First-principles data

Crystal  Symmetry  Theory  Result
Tl2AgFeF6  Fm-3m  r2SCAN  unit cell volume (Z = 4) 647.2 Å³
orthorhombic AgW<sub>6</sub>  Fmmm  EAM (force field)  unit cell volume (Z = 4) 455.1 Å³
Y5Ir3  P4/ncc  r2SCAN  unit cell volume (32 atoms) 756.5 Å³
tetragonal AlIn<sub>2</sub>N<sub>4</sub>Sc  I-4m2  r2SCAN  unit cell volume 182.2 Å³; number of formula units Z 2
tetragonal Fe<sub>7</sub>Ge  I4/mmm  r2SCAN  unit cell volume (Z = 2) 194.2 Å³; volume per atom 12.14 Å³
trigonal AgAl<sub>2</sub>Hf<sub>2</sub>Ni<sub>3</sub>  P3m1  r2SCAN  unit cell volume (Z = 1) 121.5 Å³
orthorhombic Ag<sub>2</sub>Si  Immm  PET-OMAD-S (machine-learned potential)  unit cell volume (6 atoms) 95.71 Å³; volume per atom 15.95 Å³
α-AgI<sub>3</sub>O<sub>8</sub>  -  r2SCAN  unit cell volume 785.3 Å³; number of atoms in the cell 48